{"formula": "CuSe", "sg": "Cmcm", "xc": "r2SCAN", "states at the Fermi level [per eV per atom]": 0.30}